formula; symmetry; case; method; remark; result
orthorhombic LaOSe; Cmce, No. 64; 300 K; DFT-r2SCAN; -; "κ_L ∥ a (within one 100 nm grain) 1.1 W m-1 K-1; lattice thermal conductivity κ_L of an individual 100 nm crystallite along the b axis 2.9 W m-1 K-1; grain-interior phonon thermal conductivity parallel to c at 100 nm grain size 2.8 W m-1 K-1"
Ti2SnO6; P-31m; Ti vacancy; r²SCAN with HSE06 band edges; further charges may be stable; "number of unpaired electrons (q = +1) 1; number of unpaired electrons (q = 0) 0.00; number of unpaired electrons (q = -2) 0.00; number of unpaired electrons (q = -4) 0.00"